Calculations on rhombohedral MnNiTe in R3m with PBEsol yield a unit-cell volume (hexagonal axes) of 153.6 Å³ and a number of atoms in the cell of 9.
Calculations on Cd2STe in Amm2 with rev-vdW-DF2 yield a unit-cell volume of 208.2 Å³ and a number of formula units Z of 2.
With r2SCAN, we obtain for RbHS in R3m a unit-cell volume (hexagonal axes, 9 atoms) of 239.1 Å³.
With r2SCAN+U, we obtain for orthorhombic Ti3O5 in Cmc2_1 a unit-cell volume (Z = 4) of 378.6 Å³.